With r2SCAN+rVV10, we obtain for Rb2SiOSe2 (space group C2/m) (remark: elastically unstable) an elastic constant C46 of -3.6 GPa.

With r2SCAN+rVV10, we obtain for rhombohedral Ge2O3 (space group R-3) an elastic constant C11 of 238 GPa, an elastic constant C12 of 74.0 GPa, an elastic constant C13 of 11.1 GPa, an elastic constant C33 of 31.0 GPa, an elastic constant C44 of 9.5 GPa and an elastic constant C14 of 1.3 GPa.

Calculations on hexagonal Rh2Zn3Sn2 (space group P63/mmc) with r²SCAN yield an elastic constant C11 of 176 GPa, an elastic constant C12 of 106 GPa, an elastic constant C13 of 93.6 GPa, an elastic constant C33 of 192 GPa and an elastic constant C44 of 43.3 GPa.

Calculations on orthorhombic ZnNiF4 (space group Cmmm) with r2SCAN+U yield an elastic constant C11 of 208 GPa, an elastic constant C12 of 33.3 GPa, an elastic constant C13 of 97.6 GPa, an elastic constant C22 of 229 GPa, an elastic constant C23 of 95.6 GPa and an elastic constant C33 of 216 GPa.

Calculations on hexagonal BaInGe (space group P63/mmc) with r²SCAN yield an elastic constant C11 of 83.6 GPa, an elastic constant C12 of 24.8 GPa, an elastic constant C13 of 25.5 GPa, an elastic constant C33 of 49.3 GPa and an elastic constant C44 of 33.3 GPa.

Calculations on tetragonal TaWAl6 (space group P4/mmm) with r²SCAN yield an elastic constant C11 of 231 GPa, an elastic constant C12 of 144 GPa, an elastic constant C13 of 76.4 GPa, an elastic constant C33 of 300 GPa, an elastic constant C44 of 115 GPa and an elastic constant C66 of 150 GPa.

With r²SCAN, we obtain for orthorhombic CaIrSn2 (space group Cmcm) an elastic constant C11 of 158 GPa, an elastic constant C12 of 46.4 GPa, an elastic constant C13 of 91.0 GPa, an elastic constant C22 of 128 GPa, an elastic constant C23 of 49.5 GPa and an elastic constant C33 of 117 GPa.

With r²SCAN, we obtain for PdPtZn (space group Pm) an elastic constant C44 of 64.7 GPa, an elastic constant C55 of 38.6 GPa, an elastic constant C66 of 80.7 GPa, an elastic constant C15 of -12.3 GPa, an elastic constant C25 of 14.4 GPa and an elastic constant C35 of -5.3 GPa.

Calculations on tetragonal La2Cu4Ga3Sn (space group P-4m2) with r²SCAN yield an elastic constant C11 of 161 GPa, an elastic constant C12 of 38.5 GPa, an elastic constant C13 of 71.1 GPa, an elastic constant C33 of 138 GPa, an elastic constant C44 of 46.0 GPa and an elastic constant C66 of 36.9 GPa.

With r²SCAN, we obtain for monoclinic YMgCu (space group C2/m) an elastic constant C46 of 2.5 GPa.

With r2SCAN+U+rVV10, we obtain for monoclinic tungsten pentafluoride (space group C2/c) an elastic constant C46 of -3.3 GPa.

With r2SCAN+U, we obtain for monoclinic CuNiV4O12 (space group C2) an elastic constant C44 of 30.0 GPa, an elastic constant C55 of 34.8 GPa, an elastic constant C66 of 47.6 GPa, an elastic constant C15 of -6.7 GPa, an elastic constant C25 of -9.7 GPa and an elastic constant C35 of -6.3 GPa.

With r²SCAN, we obtain for La2Pd4GeP3 (space group P4mm) an elastic constant C11 of 194 GPa, an elastic constant C12 of 77.0 GPa, an elastic constant C13 of 101 GPa, an elastic constant C33 of 196 GPa, an elastic constant C44 of 69.7 GPa and an elastic constant C66 of 42.5 GPa.

Calculations on monoclinic Sr8V6O19 (space group C2) with r2SCAN+U yield an elastic constant C11 of 270 GPa, an elastic constant C12 of 79.9 GPa, an elastic constant C13 of 80.7 GPa, an elastic constant C22 of 249 GPa, an elastic constant C23 of 79.8 GPa and an elastic constant C33 of 270 GPa.

With r2SCAN+rVV10, we obtain for cubic La6Ga2ON (space group Fm-3m) an elastic constant C11 of 146 GPa, an elastic constant C12 of 37.3 GPa and an elastic constant C44 of 37.5 GPa.

Calculations on orthorhombic Ba2Pd2Bi (space group Immm) with r2SCAN+rVV10 yield an elastic constant C44 of 15.8 GPa, an elastic constant C55 of 23.0 GPa and an elastic constant C66 of 22.2 GPa.

With r²SCAN, we obtain for Ruddlesden–Popper SrDy2Al2O7 an elastic constant C11 of 330 GPa, an elastic constant C12 of 103 GPa, an elastic constant C13 of 140 GPa, an elastic constant C33 of 315 GPa, an elastic constant C44 of 137 GPa and an elastic constant C66 of 144 GPa.

Calculations on Ca5MnS6 (space group C2/m) with r²SCAN yield an elastic constant C11 of 119 GPa, an elastic constant C12 of 34.8 GPa, an elastic constant C13 of 39.7 GPa, an elastic constant C22 of 118 GPa, an elastic constant C23 of 39.5 GPa and an elastic constant C33 of 114 GPa.

With r²SCAN, we obtain for tetragonal RuAgZn2 (space group P4/mmm) an elastic constant C11 of 258 GPa, an elastic constant C12 of 92.8 GPa, an elastic constant C13 of 136 GPa, an elastic constant C33 of 198 GPa, an elastic constant C44 of 103 GPa and an elastic constant C66 of 59.9 GPa.

Calculations on cubic Zn4SeS3 (space group P-43m) with r²SCAN yield an elastic constant C11 of 102 GPa, an elastic constant C12 of 60.8 GPa and an elastic constant C44 of 47.5 GPa.

Calculations on monoclinic molybdenum ditelluride (space group C2/m) with r2SCAN+rVV10 yield an elastic constant C44 of 46.5 GPa, an elastic constant C55 of 10.5 GPa, an elastic constant C66 of 19.2 GPa, an elastic constant C15 of -0.4 GPa, an elastic constant C25 of 0.1 GPa and an elastic constant C35 of -26.7 GPa.

Calculations on BaCrP2O7 (space group P-1) with r2SCAN+U yield an elastic constant C45 of -5.2 GPa, an elastic constant C46 of 3.6 GPa and an elastic constant C56 of 5.6 GPa.

With r²SCAN, we obtain for orthorhombic CaPtCd (space group Pnma) an elastic constant C11 of 108 GPa, an elastic constant C12 of 57.3 GPa, an elastic constant C13 of 51.5 GPa, an elastic constant C22 of 98.3 GPa, an elastic constant C23 of 75.4 GPa and an elastic constant C33 of 124 GPa.

Calculations on orthorhombic LaRhSe3 (space group Pnma) with r²SCAN yield an elastic constant C11 of 111 GPa, an elastic constant C12 of 57.7 GPa, an elastic constant C13 of 71.2 GPa, an elastic constant C22 of 178 GPa, an elastic constant C23 of 54.5 GPa and an elastic constant C33 of 117 GPa.